Calculated properties

Compound; Space group; System; Functional; Result
Ta5Mo; Cmmm; -; GGA-PBEsol; Debye temperature derived from elastic moduli 259.9 K
CuNi₂IrO₆; P1; -; r²SCAN+U; "site-resolved magnetic moment (Cu) 0.60 μB; site-resolved magnetic moment (Ir) -0.91 μB"
WZ GaAs; -; As and Ga on each other's sites, charge: 0; r²SCAN; defect formation energy E_form of a closely spaced antisite pair 2.65 eV
ScAu₈Zn₂; C2/m; -; r²SCAN; "second-order elastic constant C11 172 GPa; second-order elastic constant C12 127 GPa; second-order elastic constant C13 104 GPa; second-order elastic constant C22 171 GPa; second-order elastic constant C23 124 GPa; second-order elastic constant C33 165 GPa"
Rh₂RuO₆; P4₂/mnm; double counting: following, bands: pbesol, kelvin: 600; PBEsol+DMFT at 600 K; magnetic-ion PDOS normalized to the total DOS at the poorer DMFT gap edge (0 when the gap is absent or determined by a wide band) 0.00 %
Sc₃CoC₄; Immm; -; r²SCAN; "first moment of the normalized scandium partial phonon density of states 269 cm^-1; first moment of the normalized cobalt partial phonon density of states 236 cm^-1; first moment of the normalized carbon partial phonon density of states 578 cm^-1"
SrAuCuGe₂; I-4m2; Sn at the Ge position (Sn_Ge), site fraction 1/10; r²SCAN; substitution energy E_sub 0.04 eV
Cs₂NaLuAt₆; Fm-3m; -; r²SCAN+rVV10; "electron effective mass for density of states calculations 0.22 m₀; CB effective density of states at 300 K 2.6e+18 cm⁻³; energy separation to the next conduction band 0.11 eV; effective hole mass 1.1 m₀; valence band DOS mass 4.3 m₀; valence-band effective DOS at 300 K 2.3e+20 cm⁻³"